First-principles data

ordered Ta0.25Nb0.75N (Pmm2, #25) | PBEsol | volume of the conventional unit cell (16 atoms) 169.5 Å³
AgZn3Ga4 (C2/m) | r2SCAN | volume of the unit cell (16 atoms) 267.8 Å³ | volume per atom 16.74 Å³
VZn8 (I4/mmm, #139) | MACE-MPA-0 (machine-learned potential) | cell volume (18 atoms) 260.6 Å³ | volume per atom 14.48 Å³
Pt7Ga (Fm-3m, #225) | r2SCAN | volume of the conventional unit cell (Z = 4) 484.5 Å³
Zr2Pd9Cu (P4/mmm, #123) | r2SCAN | volume of the conventional unit cell 185.4 Å³ | number of atoms in the cell 12 | volume per atom 15.45 Å³
ordered Hf0.5Zr0.5NiGe2 (P4mm, #99) | MACE-MPA-0 (machine-learned potential) | cell volume (8 atoms) 129.9 Å³ | volume per atom 16.24 Å³
TaPtGa (F-43m) | PBEsol | unit-cell volume 215.3 Å³ | number of atoms in the cell 12
Ca2TiO4 (P21/c, #14) | r2SCAN | volume of the conventional unit cell 347.2 Å³ | number of formula units Z 4
NaCaBi (F-43m, #216) | PET-OMat-S (machine-learned potential) | volume of the unit cell 428.8 Å³ | number of formula units Z 4
Ti5Ga3 (I4/mcm) | r2SCAN | conventional cell volume 518.4 Å³ | number of atoms in the cell 32
BaWF6 (Fm-3m, #225) | r2SCAN | unit cell volume (Z = 4) 755.5 Å³
AgCuFe2O4 (P-6m2, #187) | SevenNet-l3i5 (machine-learned potential) | cell volume 98.83 Å³ | number of atoms in the cell 8
YRh2 (Fd-3m) | r2SCAN | cell volume V 421.7 Å³ | number of formula units Z 8
Ni6ZnCdO14 (R3, #146) | PBEsol | conventional cell volume (hexagonal axes) 703.4 Å³ | number of formula units Z 3
Hf2Pt9Bi (P4/mmm, #123) | r2SCAN | unit cell volume 199.8 Å³ | number of formula units Z 1 | volume per atom 16.65 Å³
YInSe3 (R3m, #160) | r2SCAN+D3(BJ) | unit cell volume (hexagonal axes) 429.5 Å³ | number of atoms in the cell 15